First-principles data

Compound & Space group & Case & expt. & Method & Remark & Result \\
\hline
rhombohedral BiI3 & R-3 & - & formation enthalpy = -150 kJ/mol (298 K) & r2SCAN & - & E_f -0.54 eV per atom \\
tetragonal NaSn5 & P-42_1m, no. 113 & - & - & r2SCAN & - & unscreened free-electron (Drude) plasma energy 4.36 eV; lowest unscreened intraband plasma energy over electric-field directions 0.97 eV; lowest volume plasmon energy Ep 12.88 eV; total solar absorptance of an opaque surface 43 %; luminous transmittance T_lum for a 10 nm thin film 19 %; hyperbolic window width 0.38 eV \\
tetragonal BaO3Pd2 & I4_1/amd, no. 141 & - & - & r2SCAN & - & energy above the hull (EAH) 9 meV/atom; cohesive energy 4.53 eV per atom; density ρ 6.99 g/cm³ \\
CuGaSeS & Cc & temperature: 600, bands: hse06, carriers: electrons, doping: 19 & - & r2SCAN's bands fitted to HSE06's (with spin-orbit coupling) & - & bandgap of the input band structure (HSE06 with SOC) 1.72 eV \\
Hf2Mn5AlB2 & P4/mbm & - & - & r2SCAN & - & atomic volume 12.5 Å³ per atom \\
orthorhombic Au2BiPRb4 & Amm2, no. 38 & - & - & r2SCAN+rVV10 & - & Bi 6p orbital occupancy per atom 4.4; Bi 6p-band center vs. VBM (occupied states) -1.35 eV; P 3p orbital occupancy per atom 4.4; P 3p-band center vs. VBM (occupied states) -1.81 eV \\
BaSnTeO6 & P-31c & - & - & r2SCAN & - & C11 204 GPa; C12 99.8 GPa; C13 50.7 GPa; C33 105 GPa; C44 34.9 GPa; C15 15.5 GPa \\
calcite-type scandium orthoborate & R-3c, no. 167 & wavelength: 150, thickness: 2000, diameter: 50, bias: 3, gap: HSE06, bands: semilocal & - & AMSET (on r2SCAN's bands) & - & electron drift mobility in the photodiode 13.6 cm2/V·s; photodiode hole mobility μh 5.1 cm2/V·s \\
orthorhombic caesium iodate & Pmn2_1, no. 31 & at 300 K & - & r2SCAN & - & lattice thermal conductivity κL 0.90 W/m-K; monoisotopic lattice thermal conductivity 0.90 W/m-K; lattice thermal conductivity including grain-boundary scattering (100 nm grains) 0.80 W/m-K; phonon thermal diffusivity 0.54 mm²/s; CV per unit volume 1.66 MJ/(m³ K); heat-capacity-weighted anharmonic phonon linewidth as a percentage of frequency 6.0 \\
orthorhombic P4PdSr3 & Immm, no. 71 & - & - & OFR2 & - & average DOS within approximately ±0.2 eV of the Fermi level 0.250 states/eV per atom \\
orthorhombic AgMg5Y6 & Cmmm, no. 65 & - & - & r2SCAN & - & imaginary dielectric function ε2 (interband only) at 3 eV 9.4; imaginary dielectric function ε2 (interband only) at 5 eV 6.3 \\
orthorhombic IrLa3Zn & Fmmm, no. 69 & - & - & r2SCAN & - & ε′(633 nm) -7.2; imaginary part of the dielectric function at 633 nm 22 \\
hexagonal CuGd3S7Si & P6_3, no. 173 & - & - & r2SCAN & - & spontaneous magnetization 0.33 T \\
trigonal C4Sn3Ti & P3m1, no. 156 & - & - & WC & - & computed minimum direct band gap 1.606 eV \\
Ca2Ge2O6(O2) & P-1 & - & - & r2SCAN & - & atomic volume 13.9 Å³ per atom \\
rhombohedral PtRh & R-3m, no. 166 & - & - & r2SCAN & - & ⟨q_Bader⟩(Rh) 0.10 e; ⟨q_Bader⟩(Pt) -0.10 e \\
orthorhombic Al2InPdPt2Zr3 & Amm2, no. 38 & - & - & r2SCAN & - & computed Eg 0.00 eV \\
orthorhombic AlGaN2(100) [wurtzite (11-20)] grown on fluorite calcium fluoride (110), fit 2 & - & - & - & r2SCAN+rVV10 & - & work of interfacial separation 1.60 J m⁻²; closest atomic contact across the interface 1.83 Å; interface dipole 2.69 eV \\
Li2MnUCl8 & P2/m & - & - & r2SCAN+U+rVV10 shifted to the HSE06 gap & - & long-wavelength limit of the optical refractive index n∞ 1.77; clamped-ion dielectric permittivity ε(∞) 3.14; optical constant n at 589 nm 1.80; birefringence in the long-wavelength limit 0.053; optical birefringence at 589 nm 0.058; νd 37 \\
Ca4In2N & I41/amd & - & - & isotropic Eliashberg theory in r2SCAN & - & isotropic Eliashberg Tc 0.0 K \\
yttrium gallium garnet (YGG) & - & on the r2SCAN structure & band gap = 6.6 eV (garnet, 298 K) & HSE06 & - & computed minimum vertical gap between the valence and conduction bands 5.35 eV \\
cubic dimagnesium silicide & Fm-3m, no. 225 & (111) surface, 3.7 Å film & - & PBEsol & - & E_surf 0.72 J m⁻² \\
monoclinic Au2Cu5Pt2 & C2/m, no. 12 & - & - & r2SCAN & - & plasma frequency ωp 5.72 eV; root-mean-square Fermi velocity 7.60 ×10⁵ m/s; ρλ 12.2 ×10⁻¹⁶ Ω m²; ħω_p,min 5.29 eV; ωp,max 6.17 eV; product of resistivity and electron mean free path along the most favourable axis 10.9 ×10⁻¹⁶ Ω m² \\
tetragonal Ag2HgSiTe4 & I-42m, no. 121 & - & - & PET-OMat-S (machine-learned potential) & - & GH 13.67 GPa; VRH-averaged elastic modulus E 36.63 GPa; second-order elastic constant C11 49.78 GPa; second-order elastic constant C12 32.09 GPa; second-order elastic constant C13 32.24 GPa; second-order elastic constant C33 48.98 GPa \\
half-Heusler PtSbSc & - & missing Sb atom (v_Sb) & - & r2SCAN with HSE06 band edges & further charges may be stable & zero-phonon line for hole capture in charge state -2 0.49 eV; lattice relaxation energy for hole capture by the -2 charge state 0.05 eV; free-to-bound emission peak (radiative hole capture, initial q = -2) 0.44 eV; emission bandwidth at 300 K for hole capture by a center of charge -2 0.12 eV \\
monoclinic Si4W3Y2 & P2_1/c, no. 14 & - & - & r2SCAN & - & ε′(633 nm) 5.1; imaginary part of the dielectric function at 633 nm 19 \\
Zn3Ga2Al2 & P-1 & - & - & r2SCAN & - & shear modulus 17.3 GPa; Young's modulus of elasticity 47.9 GPa; ν 0.39; density ρ 5.47 g/cm³; bulk modulus (K) 69.7 GPa; universal anisotropy index (5G_V/GR + KV/KR − 6) 9.8 \\
CaWON2 & P1 & - & - & r2SCAN & signs depend on the cell's orientation & r22 8.37 pm/V; r42 -8.33 pm/V; r63 -6.74 pm/V; r11 -5.16 pm/V; r32 -5.11 pm/V; r62 -3.41 pm/V \\
hafnium zirconate & Cmmm, no. 65 & missing O atom (v_O), site 4j at 0 0.19 0.5 & - & DD-RSH-CAM & further charges may be stable & zero-phonon line for hole capture in charge state +1 4.34 eV; lattice relaxation energy for hole capture by the +1 charge state 1.21 eV; average vibrational quantum for hole capture by a center of charge +1 54 meV; lower limit on the Huang–Rhys factor for hole capture by a center of charge +1 22.3; classical hole capture barrier from the configuration coordinate diagram (initial charge +1) 2.02 eV; free-to-bound emission peak (radiative hole capture, initial q = +1) 3.13 eV \\
cubic HgTe8Zn7 & F-43m, no. 216 & - & - & HSE06 & - & computed Eg 1.74 eV \\
tetragonal Ag8Al4La & I4/mmm, no. 139 & - & - & r2SCAN & - & ratio of absorption cross-section to particle volume for a small sphere suspended in water at wavelengths of 400 to 700 nm 20 μm²/μm³; ratio of absorption cross-section to particle volume for a small sphere suspended in water at wavelengths of 700 to 1350 nm 4.2 μm²/μm³ \\
triclinic C22H24N4NiO8 & P-1, no. 2 & neutral missing C atom (v_C), site 2i at 0.24 0.18 0.36, C-rich & - & r2SCAN+rVV10 & - & change in total magnetic moment 0.0 Bohr magnetons \\